Simulation summary

* Zr4CoGa (space group #124): r2SCAN cell volume 233.6 Å³, number of formula units Z 2
* Hf2VRh (space group P4/mmm): PBEsol unit-cell volume (Z = 1) 67.24 Å³
* La3GeTe2 (space group #164): WC volume of the unit cell 192.6 Å³, number of atoms in the cell 6
* Al3Ga3As2Sb4 (space group #21): HSE06 volume of the unit cell (24 atoms) 519.6 Å³
* IrNiCu2Ag3 (space group #8): PBEsol unit cell volume 194.2 Å³, number of atoms in the cell 14
* Gd2Mg8Bi7 (space group #166): r2SCAN+rVV10 unit-cell volume (hexagonal axes, 51 atoms) 1455 Å³
* TaNbO4 (space group #65): r2SCAN unit cell volume 141.5 Å³, number of atoms in the cell 12, volume per atom 11.79 Å³
* ZrRh4Zn2Sn (space group #123): r2SCAN unit-cell volume 120.9 Å³, number of formula units Z 1
* La3Rh2CuIn3 (space group P-62m): PET-OMAD-S (machine-learned potential) conventional cell volume 201.1 Å³, number of atoms in the cell 9
* ZnPt5 (space group #12): r2SCAN cell volume V 179.7 Å³, number of formula units Z 2
* C40 TaSi2 (space group P6222): LDA unit-cell volume (9 atoms) 127.4 Å³
* BaAg2SnSe2S2 (space group #5): r2SCAN+rVV10 cell volume 419.7 Å³, number of formula units Z 2, volume per atom 26.23 Å³
* IrRhIn2 (space group #47): r2SCAN volume of the conventional unit cell (4 atoms) 66.42 Å³
* BaCaHgAs2 (space group #36): HSE06 unit cell volume (20 atoms) 567.4 Å³, volume per atom 28.37 Å³
* Zr2TiAl (space group #225): HSE06 (remark: doubtful) unit cell volume (16 atoms) 320.7 Å³
* Sr2MnFeO6 (space group #123): PBE volume of the conventional unit cell 114.2 Å³, number of formula units Z 1
* Sr2AgMg (space group Amm2): r2SCAN unit-cell volume 284.4 Å³, number of atoms in the cell 8
* cubic KCdF3 (space group Pm-3m): SevenNet-0 (machine-learned potential) unit cell volume 89.60 Å³, number of formula units Z 1, volume per atom 17.92 Å³
* Hf2GeSiO8 (space group #12): PBE conventional cell volume (24 atoms) 258.9 Å³
* VRh4 (space group I4/m): rMS-RPBEl cell volume V 135.6 Å³, number of atoms in the cell 10
* MoSn2S6 (space group #12): rev-vdW-DF2 unit cell volume 387.3 Å³, number of atoms in the cell 18, volume per atom 21.52 Å³
* Ruddlesden-Popper Ba2ZrO4: CHGNet 0.3.0 (machine-learned potential) unit cell volume (Z = 2) 246.0 Å³
* SrZn2 (space group #191): PBEsol conventional cell volume 72.18 Å³, number of formula units Z 1, volume per atom 24.06 Å³
* K2MgSnTe4 (space group I-42m): PET-OMat-S+D3(BJ) (machine-learned potential) volume of the conventional unit cell 525.7 Å³, number of formula units Z 2
* Y6BS5 (space group C2/m): r2SCAN volume of the unit cell 505.4 Å³, number of atoms in the cell 24
* BaLa4Al3Si7 (space group #187): r2SCAN unit cell volume 350.4 Å³, number of formula units Z 1
* Ca23Ge4AsO32 (space group #1): HSE06 cell volume V (Z = 1) 836.4 Å³
* Ni2Rh2O5 (space group #150): r2SCAN+U volume of the unit cell 542.7 Å³, number of formula units Z 6
* Ta4C3O (space group #221): TM unit cell volume 87.97 Å³, number of atoms in the cell 8, volume per atom 11.00 Å³
* CaCdSi (space group P4/nmm): PBEsol conventional cell volume (Z = 2) 134.7 Å³
* zircon-type scandium arsenate (space group #141): HSE06 unit cell volume 276.7 Å³, number of formula units Z 4
* SiC (space group P63/mmc): WC volume of the unit cell 34.02 Å³, number of formula units Z 2, volume per atom 8.506 Å³